| formula | symmetry | system | functional | remark | result |
|---|---|---|---|---|---|
| BiMgPtO₆ | P4₂nm, #102 | - | HSE06 | - | calculated band gap 0.95 eV |
| melt-quenched amorphous Ge₄₁Te₅₉ | - | - | r²SCAN+rVV10 | a learned potential made the glass; this method failed its lab check; its conductivities tend to be low | Allen-Feldman thermal conductivity at 300 K 0.160 W/(m K); thermal diffusivity at 300 K 0.126 mm²/s |
| layered monoclinic germanium(IV) selenide | - | - | r²SCAN+rVV10 with HSE06 band edges | only lower bounds | p type limit above valence band 0.01 eV; n type limit below conduction band -0.10 eV |
| BaCo₃V₂O₈(OH)₂ | R3̄m, #166 | - | r²SCAN+U | Some of its fitted couplings may be false, so none of these values can be relied on | mean spins with what they induce (Co) 3 μB |
| Y₃Ag₅Al₆ | Immm, #71 | - | r2SCAN | - | nearest neighbours (Ag–Al) 2.59 Å; nearest neighbours (Y–Ag) 3.11 Å; nearest neighbours (Y–Al) 3.18 Å |
| La6AgAu3 | P21/m | - | r2SCAN | - | nearest neighbours (La–Au) 2.93 Å; nearest neighbours (La–Ag) 3.11 Å |
| YThOsGa | Amm2, #38 | - | r2SCAN | - | mean Bader basin volume (Y) 16.9 Å³; mean Bader basin volume (Th) 24.0 Å³; mean Bader basin volume (Os) 28.5 Å³; mean Bader basin volume (Ga) 24.2 Å³ |
| Mg₂BeTe₃ | Cc, #9 | - | r2SCAN | - | calculated smallest direct gap 3.025 eV |
| Mg(IO3)2 | P21 | - | r²SCAN shifted to the HSE06 gap | - | refractive index at long wavelengths 1.92; electronic permittivity 3.67; refractive index at 589 nm 1.96; birefringence at long wavelengths 0.174; birefringence at 589 nm 0.190; Abbe number 29 |
| NH4NaPO3F·H2O | Pc | - | r²SCAN+rVV10 | - | electrons per atom (filled shells, H 1s) 0.4; band centre from the valence band top (filled shells, H 1s) -6.65 eV; electrons per atom (filled shells, F 2p) 5.6; band centre from the valence band top (filled shells, F 2p) -5.01 eV |
| La₃BeSbS₇ | P6₃, #173 | temp. 300 K | r2SCAN | - | median free path (heat carriers) 28 nm; median speed (heat carriers) 2.1 km/s; median lifetime (heat carriers) 11 ps |
| La₄Ni₂InB₆ | R3̄m, #166 | - | r2SCAN | - | quadrupole coupling size (In) 153 MHz; highest NQR line (In) 25.5 MHz; field gradient Vzz (B) 0.73 ×10²¹ V/m²; field gradient's asymmetry (B) 0.18; quadrupole coupling size (B) 0.719 MHz; highest NQR line (B) 0.361 MHz |
| MnFe₆Hg | P4/nmm, #129 | - | r2SCAN | - | mean surface energy of the equilibrium shape 0.94 J/m²; share of the equilibrium shape on its main form of face 63 %; elongation of the equilibrium shape 1 |
| ordered MgTe₀.₇₅Se₀.₂₅ | R3m, #160 | - | r²SCAN and r²SCAN+rVV10 | signs depend on the cell's orientation | Pockels coefficient (r33) 0.82 pm/V; Pockels coefficient (r22) 0.75 pm/V; Pockels coefficient (r13) -0.68 pm/V; Pockels coefficient (r51) -0.58 pm/V |
| HfRh₃Ge₂ | P6₃/mmc, #194 | - | r2SCAN | - | states at Fermi level with spin-orbit coupling 0.26 per eV per atom |
| TaRh₂Pd | P4/mmm, #123 | - | r2SCAN | - | colour CIELAB (L*) 82; colour CIELAB (a*) 2; colour CIELAB (b*) -2; colour CIELAB (C*) 2 |
| Er₅Ge₃C | P6₃/mcm, #193 | - | r2SCAN | - | energy of formation -0.89 eV/atom |
| Mg₂AgInS₄ | Cm, #8 | neutral interstitial Ag, 32-atom supercell, referenced to the pure elements | r²SCAN+D3(BJ)-ATM | doubtful: it includes the strain energy of another functional's geometry | defect formation energy 1.95 eV |
| La₂PdAl₆ | P3̄m1, #164 | - | PBEsol | - | volume 20.2 Å³/atom |
| melt-quenched amorphous O₀.₆Al₀.₄ | - | Fe interstitial defect | HSE06 | this method failed its lab check; a learned potential made the glass | standard deviation over sites of the transition level above valence band (+3/+2) 0.36 eV; standard deviation over sites of the transition level above valence band (+2/+1) 0.52 eV; standard deviation over sites of the transition level above valence band (+1/0) 0.37 eV |
| disodium tetrasulfide (NaS₂) | I4̄2d, #122 | - | r²SCAN with spin–orbit coupling | - | valence spin splitting 0.00 meV; conduction spin splitting 2 meV |
| C₁₂H₁₃ClN₂O₄ | P2₁, #4 | - | r²SCAN+rVV10 | - | volume 9.7 Å³/atom |
| CsSbP₂S₆ | P3, #143 | - | r²SCAN+rVV10 | - | density 2.75 g/cm³; energy above competing phases 44 meV/atom; cohesive energy 3.47 eV/atom |
| SrSnSi₃O₉ | P6̄c2, #188 | vacancy on the O sublattice, 6k position, fractional coordinates 0.42, 0.29, 0.25, growth optimized for forming this defect | r²SCAN with HSE06 band edges | further charges may be stable | formation energy with Fermi level in mid gap 2.84 eV |
| wollastonite-2M (monocalcium silicate) | - | - | r2SCAN | - | rms displacement at 298 K (Ca, a) 0.081 Å; rms displacement at 298 K (Ca, b) 0.077 Å; rms displacement at 298 K (Ca, c) 0.083 Å; rms displacement at 298 K (Si, a) 0.070 Å; rms displacement at 298 K (Si, b) 0.064 Å; rms displacement at 298 K (Si, c) 0.069 Å |
| LaAgGa | C2/m, #12 | - | r2SCAN | - | mean Bader charge (La) 1.47 e; mean Bader charge (Ag) -0.82 e; mean Bader charge (Ga) -0.64 e |
| Ba₅V₅O₁₄ | P3̄m1, #164 | (0001) in-plane biaxial strain of +1.5%, no out-of-plane cell relaxation | r2SCAN | - | net moment 0.29 μB/atom |
| Ti₂Rh₅GaB₂ | P4/mbm, #127 | - | r2SCAN | - | states at the Fermi level per eV per atom of its element (Ti 3d) 0.81; states at the Fermi level per eV per atom of its element (Rh 4d) 0.48; states at the Fermi level per eV per atom of its element (Ga 4s) 0.022; states at the Fermi level per eV per atom of its element (Ga 4p) 0.13; states at the Fermi level per eV per atom of its element (B 2p) 0.099 |
| barium indium tantalate (Ba₂InTaO₆) | Fm3̄m, #225 | N replacing O | r²SCAN with HSE06 band edges | - | emission width at 300 K (electron capture at charge 0) 0.66 eV |
| HfP₂Se₆ | R3, #146 | - | r²SCAN+rVV10 | - | vibrational free energy (50 K) 34 meV/atom; vibrational free energy (100 K) 29 meV/atom; vibrational free energy (200 K) 8 meV/atom; vibrational free energy (298 K) -24 meV/atom; vibrational free energy (600 K) -162 meV/atom; vibrational free energy (1000 K) -404 meV/atom |
| Zr₂PtNi₃Si₄ | P4̄m2, #115 | neutral vacancy on the Zr sublattice, 40 atoms per supercell | r2SCAN | - | mean outward shift of the defect site's first shell of neighbours -0.007 Å; largest shift of a host atom 0.061 Å |
| Tl₂MnTe₂ | Ibam, #72 | - | r²SCAN+rVV10 | - | energy above hull 15 meV/atom; cohesive energy 3.06 eV/atom; density 7.19 g/cm³; formation energy with spin-orbit coupling -0.369 eV/atom |